Computed values

## orthorhombic PdTeSe [Pmn21]
WC results
electronic density of states near the Fermi level (within about 0.2 eV): 0.513 states/eV per atom

## orthorhombic Sc4BiSe3 [Pmmm], +2.4% strain along [010], no Poisson relaxation
HSE06 hybrid DFT results
electronic density of states near the Fermi level (within about 0.2 eV): 0.461 states/eV per atom
strain energy: 6.939 meV/atom
uniaxial stress (+ tensile, − compressive): 3.994 GPa

## MoNi4 [I4/m], -0.75% uniaxial strain along [110]
DFT (PBEsol) results
electronic density of states near the Fermi level (within about 0.2 eV): 1.029 states/eV per atom
strain energy: 0.528 meV/atom
uniaxial stress (+ tensile, − compressive): -1.751 GPa

## hexagonal La6CoSn2 [P-62m]
r2SCAN+rVV10 results
electronic density of states near the Fermi level (within about 0.2 eV): 1.242 states/eV per atom

## hexagonal ZrPt3Si2 [P6/mmm], lattice fixed to that of ZrCo3Si2
r2SCAN meta-GGA results
electronic density of states near the Fermi level (within about 0.2 eV): 0.416 states/eV per atom

## tetragonal SrPdP [I41md], uniaxially strained by -1.5% along [100]
HSE12 results
electronic density of states near the Fermi level (within about 0.2 eV): 0.310 states/eV per atom
strain energy: 1.483 meV/atom
uniaxial stress (+ tensile, − compressive): -1.400 GPa

## orthorhombic V4WRu [Cmmm]
HSEsol results
electronic density of states near the Fermi level (within about 0.2 eV): 0.371 states/eV per atom

## hcp Ag [P63/mmc], sheared by +2.25% between the [0001] and [11-20] axes
DFT (PBEsol) results
electronic density of states near the Fermi level (within about 0.2 eV): 0.281 states/eV per atom
avg. Fermi velocity vF: 13.24 10⁵ m/s
strain energy: 0.413 meV/atom
shear stress component: 0.563 GPa

## tetragonal VWAl [I4mm]
AM05 results
electronic density of states near the Fermi level (within about 0.2 eV): 0.608 states/eV per atom
avg. Fermi velocity vF: 3.080 10⁵ m/s

## marcasite FeTe2 [Pnnm], external pressure of 4.5 GPa
DFT (PBEsol) results
electronic density of states near the Fermi level (within about 0.2 eV): 0.116 states/eV per atom
polycrystalline shear modulus in the Voigt-Reuss-Hill approximation: 88.82 GPa
VRH Young's modulus: 217.8 GPa
ν (Hill average): 0.226
polycrystalline longitudinal sound velocity: 5.349 km/s
transverse sound velocity vt of the polycrystalline aggregate: 3.182 km/s

## BaMg2Cd3 [P4/mmm]
r2SCAN+rVV10 results
electronic density of states near the Fermi level (within about 0.2 eV): 0.432 states/eV per atom

## TaRh3B [Pm-3m], on the lattice of HfRh3B
vdW-DF2 results
electronic density of states near the Fermi level (within about 0.2 eV): 1.589 states/eV per atom